Q: What does r²SCAN+rVV10 give for ZnTeI (space group C2/m)?
A: The energy above hull is 28 meV/atom, the cohesive energy is 2.37 eV/atom, the density is 5.34 g/cm³ and the formation energy with spin-orbit coupling is -0.475 eV/atom.

Q: What does r2SCAN meta-GGA give for VCo4Zn3 (space group P4/mmm)?
A: The shear modulus is 90 GPa and the Young's modulus is 226 GPa.

Task: estimate the r²SCAN + spin-orbit coupling result for BaAs2P (space group C2/m) (remark: The undoped crystal's own electrons and holes change the coefficient by 10 μV/K or more up to 10¹⁸ per cm³ at 600 K and up to 10¹⁹ at 900 K, and the second set's often at heavier doping and lower temperature too. Those values, of which some even have their sign reversed, hang on the gap, and on giving electrons and holes the same relaxation time. r2SCAN usually makes a gap too narrow. HSE06 gives these bands a gap of 0.91 eV).
Answer: undoped conductivity over relaxation time (best conducting, 300 K) 2.2e-05 ×10¹⁸ per Ω m s, undoped conductivity over relaxation time (best conducting, 600 K) 0.024 ×10¹⁸ per Ω m s, undoped conductivity over relaxation time (best conducting, 900 K) 0.32 ×10¹⁸ per Ω m s, undoped conductivity over relaxation time (second, 300 K) 6.9e-06 ×10¹⁸ per Ω m s, undoped conductivity over relaxation time (second, 600 K) 0.0090 ×10¹⁸ per Ω m s and undoped conductivity over relaxation time (second, 900 K) 0.14 ×10¹⁸ per Ω m s

Q: What does PBEsol+SOC give for PdAg2(001) surface (space group I4/mmm) (5.9-Å-thick slab)?
A: The density of states within about 0.2 eV of the Fermi level is 0.364 states/eV per atom.

Task: estimate the r2SCAN meta-GGA result for Fe9Co4(210) surface (space group I4/m).
Answer: surface energy 2.81 J/m2

Task: estimate the DFT (PBEsol) result for post-perovskite CaSnO3 (uniaxial strain ε = -1% along [100]).
Answer: energy relative to the unstrained cell 1.246 meV/atom and uniaxial stress, positive in tension -3.308 GPa

Task: estimate the r2SCAN meta-GGA result for Ba2AgZn3Ge4 (space group P-4m2).
Answer: mean Bader basin volume (Ba) 25.6 Å³, mean Bader basin volume (Ag) 21.3 Å³, mean Bader basin volume (Zn) 17.1 Å³ and mean Bader basin volume (Ge) 24.0 Å³

Q: What does DFT (PBEsol) give for ScCuAg2 (space group P4mm)?
A: The resistivity times mean free path, ρλ (mean over directions) is 11.92 10⁻¹⁶ Ω m², the resistivity times mean free path, ρλ (in the basal plane) is 14.35 10⁻¹⁶ Ω m², the resistivity times mean free path, ρλ (along c) is 8.898 10⁻¹⁶ Ω m² and the Poisson's ratio (Hill average) is 0.352.

Q: What does BLYP give for CuBC4N4 (space group P-43m) (-4.5% uniaxial strain along [001])?
A: The lowest optical phonon at the zone centre (negative if imaginary) is 87.14 cm⁻¹, the mean electronic relative permittivity is 3.050, the long-wavelength refractive index (mean over directions) is 1.746 and the birefringence (extraordinary less ordinary index) is -0.045.

Task: estimate the r2SCAN meta-GGA result for Cr4ZnGaN2 (space group P-6m2).
Answer: plasma frequency 1.49 eV, rms Fermi velocity 1.44 ×10⁵ m/s, resistivity times mean free path 39.5 ×10⁻¹⁶ Ω m², lowest plasma frequency 0.97 eV, highest plasma frequency 1.69 eV and resistivity times mean free path along best axis 35.0 ×10⁻¹⁶ Ω m²

Task: estimate the HSE06 hybrid DFT result for La2AlTaO4N2 (space group I4/mmm).
Answer: formation energy -2.63 eV/atom

Q: What does r²SCAN with HSE06 band edges give for Mg on Sm's site in Sm2CoScO6 (space group P21/c) (in the growth that favours it most) (remark: further charges may be stable)?
A: The formation energy with Fermi level in mid gap is 1.11 eV.

Q: What does r²SCAN+U give for Ag3Fe(AsO4)2 (space group C2/m)?
A: The energy above hull is 6 meV/atom and the density is 6.08 g/cm³.

Q: What does vdW-DF2 give for In4BiSb3 (space group P-43m) (+2.4% [001] uniaxial strain, lateral dimensions fixed) (remark: without LO-TO splitting)?
A: The highest zone-center phonon frequency is 134 cm-1.

Task: estimate the r²SCAN+U result for beta-Fe2O(PO4) (space group I4_1/amd).
Answer: largest altermagnetic splitting 0.56 eV, mean altermagnetic splitting 0.206 eV and lead of the best altermagnetic order over the best other 25.6 meV per magnetic atom

Task: estimate the r2SCAN meta-GGA result for LaEuZr2O7 (space group Imma).
Answer: effective density of valence states at 300 K 1.4e+20 per cm³, distance to the next valence band of its spin 0.06 eV and distance to the valence top of the other spin 0.37 eV